First-principles data

compound & method & remark & result \\
\hline
Si$_{2}$CN$_{4}$ (100)/NbRuSb (110) & r2SCAN+rVV10 & - & interfacial work of separation 1.51 J/m2; shortest nearest-neighbor distance across the interface 2.11 Å; interface dipole (ID) 0.75 eV \\
platinum (100)/titanium carbide (100) & r2SCAN+rVV10 & - & interfacial work of separation 3.61 J/m2; shortest nearest-neighbor distance across the interface 2.11 Å; work function difference (Pt minus TiC) 1.23 eV \\
V$_{3}$Sb (100)/cadmium oxide (100) & r2SCAN+rVV10 & this method failed a lab check: work of separation & interfacial work of separation 2.70 J/m2 \\
P-4m2 Ga2AsP(100) [zincblende (110)] on I4/mmm Bi2O2Se(103) & r2SCAN+rVV10 & - & interfacial work of separation 0.79 J/m2; shortest nearest-neighbor distance across the interface 1.65 Å; interface dipole (ID) 0.78 eV \\
P4/nmm HfSiS(001) on I-42d ZnGeP2(100) & r2SCAN+rVV10 & this method failed a lab check: work of separation & interfacial work of separation 0.209 J/m2 \\
trinickel silicide (110)/magnesium oxide (100) & r2SCAN+rVV10 & this method failed a lab check: work of separation & interfacial work of separation 1.58 J/m2 \\
P4/nmm SnO(001) on P-3m1 Ag2BaS2(0001) & r2SCAN+rVV10 & - & interfacial work of separation 0.63 J/m2; shortest nearest-neighbor distance across the interface 2.69 Å; interface dipole (ID) -0.80 eV \\
yttrium phosphide (100)/copper indium telluride (001) & r2SCAN+rVV10 & this method failed a lab check: work of separation & interfacial work of separation 0.57 J/m2 \\